Calculated properties

Within r2SCAN+SOC, LaCo3Ga2 (space group P6/mmm) is found to have an anisotropy constant K of -1.10 MJ/m³ and a magnetic anisotropy ΔE of -0.22 meV per magnetic atom.
MnN4H8Cl2 (space group C2/m) was studied in r2SCAN+SOC, where its anisotropy constant K equals 0.038 MJ/m³ and its magnetic anisotropy ΔE equals 0.035 meV per magnetic atom.
TaCoNi4 (space group P6/mmm) was studied in r2SCAN+SOC, where its anisotropy constant K equals -0.94 MJ/m³, its magnetic anisotropy ΔE equals -0.40 meV per magnetic atom and its spin magnetization equals 0.20 T.
Ti4MnFe3 (space group P4/mmm) was studied in r2SCAN+SOC, where its anisotropy constant K equals -0.082 MJ/m³ and its magnetic anisotropy ΔE equals -0.053 meV per magnetic atom.
MnGaNbO6 (space group P42nm) was studied in r2SCAN+SOC, where its anisotropy constant K equals -0.10 MJ/m³ and its magnetic anisotropy ΔE equals -0.059 meV per magnetic atom.
Cu2MnGaTe4 (space group I-42m) was studied in r2SCAN+SOC, where its anisotropy constant K equals 0.23 MJ/m³, its magnetic anisotropy ΔE equals 0.31 meV per magnetic atom, its μ₀H_K equals 2.7 T, its magnetic hardness parameter equals 2.49, its theoretical maximum energy product equals 9 kJ/m³ and its spin magnetization equals 0.22 T.
AgFeCr2O8 (space group P-3m1) was studied in r2SCAN+SOC, where its anisotropy constant K equals 0.071 MJ/m³, its magnetic anisotropy ΔE equals 0.072 meV per magnetic atom, its μ₀H_K equals 0.50 T, its magnetic hardness parameter equals 0.84, its theoretical maximum energy product equals 25 kJ/m³ and its spin magnetization equals 0.36 T.
MnPd2Au (space group Fm-3m) was studied in r2SCAN+SOC, where its anisotropy constant K equals -2.56 MJ/m³ and its magnetic anisotropy ΔE equals -1.0 meV per magnetic atom.
MgHf4Co5 (space group P4/mmm) was studied in r2SCAN+SOC, where its anisotropy constant K equals 1.86 MJ/m³ and its magnetic anisotropy ΔE equals 0.36 meV per magnetic atom.
Mn2SnF8 (space group C2/m) was studied in r2SCAN+SOC, where its anisotropy constant K equals 0.080 MJ/m³ and its magnetic anisotropy ΔE equals 0.035 meV per magnetic atom.
Co4Ni15Pt (space group P4/mmm) was studied in r2SCAN+SOC, where its anisotropy constant K equals -1.26 MJ/m³, its magnetic anisotropy ΔE equals -0.090 meV per magnetic atom and its spin magnetization equals 1.04 T.
CrMn2Fe5 (space group I4/mmm) was studied in r2SCAN+SOC, where its anisotropy constant K equals 1.04 MJ/m³, its magnetic anisotropy ΔE equals 0.080 meV per magnetic atom, its μ₀H_K equals 1.4 T, its magnetic hardness parameter equals 0.60, its theoretical maximum energy product equals 730 kJ/m³ and its spin magnetization equals 1.92 T.